At the rev-vdW-DF2 level, 1T-SiTe2 shows a unit-cell volume (Z = 1) of 83.02 Å³.
At the OFR2 level, cubic RhPdYMg (F-43m) shows a unit-cell volume of 284.2 Å³, a number of atoms in the cell of 16 and a volume per atom of 17.76 Å³.